compound & symmetry & system & theory & surface ionization potential [eV] \\
\hline
monoclinic HfMoO₄ & C2/m & (110) facet, O termination above Hf, from the bulk band edges & hybrid DFT (HSE06) & 6.66 \\